## tetragonal V4Mn5Fe in P4/mmm
r2SCAN + SOC results
net spin magnetization: 0.62 T

## monoclinic Eu2Mg(BO3)2 in C2/m
r2SCAN + SOC results
net spin magnetization: 1.32 T

## cubic ScMnRh2 in Fm-3m
r2SCAN + SOC results
net spin magnetization: 0.84 T

## tetragonal NiIr4ZnGa2 in P4/mmm
r2SCAN + SOC results
net spin magnetization: 0.22 T

## tetragonal Sc4TiAu5 in P4/mmm
r2SCAN + SOC results
net spin magnetization: 0.09 T

## tetragonal Mn6FePt in P4/mmm
r2SCAN + SOC results
net spin magnetization: 1.02 T

## NiRhCuZn in F-43m
r2SCAN + SOC results
net spin magnetization: 0.14 T

## tetragonal CoRh4Zn2Sn in P4/mmm
r2SCAN + SOC results
net spin magnetization: 0.35 T

## Ni3Pt4Zn2 in C2/m
r2SCAN + SOC results
net spin magnetization: 0.26 T

## CoPt5Cu4 in P4/mmm
r2SCAN + SOC results
net spin magnetization: 0.25 T